Calculated properties

Calculations on Rh3In2S2 shandite with DFT-r2SCAN yield a formation enthalpy of -0.62 eV/atom.

Calculations on LaScTe3 (space group Pnma) with DFT-r2SCAN yield a bulk elastic modulus of 48 GPa.

Calculations on MoRuAl (space group I4mm) with DFT-PBEsol yield a volume of 14.0 Å³ per atom.

With DFT-r2SCAN, we obtain for A15 vanadium-gallium (space group Pm-3n) (-1.5% isotropic strain within the (001) plane) a minimum optical phonon frequency ω_min at the Γ point (imaginary modes negative) of 80.52 cm⁻¹.